DFT results

GeSiP₂ (R3m, No. 160), gap: HSE06, wavelength: 589, thickness: 500
functional: an independent-particle absorption spectrum (r2SCAN, shifted to HSE06's gap)
calculated absorption onset relative to the band gap: 1.55 eV
variation of the optical absorption onset with polarisation: 0.04 eV
optical absorption coefficient α at 589 nm: 0.00 per μm
photovoltaic efficiency limit for an absorber thickness of 500 nm: 3.0 %

Sn₂BaTe₂S (Pm, No. 6), gap: HSE06, wavelength: 589, thickness: 500
functional: an independent-particle absorption spectrum (r2SCAN, shifted to HSE06's gap)
calculated absorption onset relative to the band gap: 0.04 eV
index of refraction at 589 nm: 4.23
Δn at 589 nm: 0.469

Ag₃Cs₃Sb₂ (R-3m, No. 166), gap: HSE06, wavelength: 589, thickness: 500
functional: an independent-particle absorption spectrum (PBE, shifted to HSE06's gap)
calculated absorption onset relative to the band gap: 0.12 eV
variation of the optical absorption onset with polarisation: 0.03 eV
optical absorption coefficient α at 589 nm: 1.55 per μm
photovoltaic efficiency limit for an absorber thickness of 500 nm: 19.8 %

TiCdO₃ (R3c, No. 161), gap: HSE06, wavelength: 589, thickness: 500
functional: an independent-particle absorption spectrum (r2SCAN, shifted to HSE06's gap)
calculated absorption onset relative to the band gap: 0.04 eV
variation of the optical absorption onset with polarisation: 0.26 eV
optical absorption coefficient α at 589 nm: 0.00 per μm
photovoltaic efficiency limit for an absorber thickness of 500 nm: 0.0 %
index of refraction at 589 nm: 2.36
Δn at 589 nm: 0.129

Li₂BAsO₄ (Cc, No. 9), gap: HSE06, wavelength: 589, thickness: 500
functional: an independent-particle absorption spectrum (r2SCAN, shifted to HSE06's gap)
calculated absorption onset relative to the band gap: 0.13 eV
variation of the optical absorption onset with polarisation: 0.06 eV
optical absorption coefficient α at 589 nm: 0.00 per μm
photovoltaic efficiency limit for an absorber thickness of 500 nm: 0.0 %
index of refraction at 589 nm: 1.63
Δn at 589 nm: 0.109